| compound | theory | γ$_{RPA}$ [J/m^2] |
|---|---|---|
| CrB-type scandium monosilicide | RPA on RPBE's orbitals, for r²SCAN's lowest face | 1.43 |